Simulation summary

Formula	Symmetry	Functional	Result
TlPbRhF6	P-31c	DFT (r2SCAN)	mn* parallel to the (001) plane 3.3 m_0; me* along c 4.5 m_0
beta-K₂SO₄	-	DFT (r2SCAN)	electron effective mass me* along the a direction 0.51 m_0; me* along c 0.53 m_0; effective electron mass in the b direction 0.53 m_0
triclinic Sr₂Cr₂O₇	P-1, no. 2	r2SCAN+U	effective electron mass at 25° to the a direction 11 m_0; electron effective mass me* at 4° to [1−1−1] 14 m_0; conduction-band effective mass 27° off the ac-plane normal 35 m_0
orthorhombic GeSbSe	Pnna, no. 52	r2SCAN+rVV10	effective electron mass in the b direction 0.30 m_0; me* along c 0.31 m_0; electron effective mass me* along the a direction 0.39 m_0